{"formula": "Y4NO3", "sg": "Pm-3m, cubic", "xc": "optB86b-vdW", "cell volume [Å³]": 110.8, "number of atoms in the cell": 8}
{"formula": "Al4InNPAs3", "sg": "Cm, monoclinic", "xc": "PBEsol", "cell volume (Z = 2) [Å³]": 407.4}
{"formula": "C11H15Cl6NO3", "sg": "P21", "xc": "r2SCAN+rVV10", "cell volume [Å³]": 821.5, "number of atoms in the cell": 72}
{"formula": "LaY2AlO6", "sg": "R3, rhombohedral", "xc": "SevenNet-0 (machine-learned potential)", "cell volume (hexagonal axes, Z = 3) [Å³]": 417.4}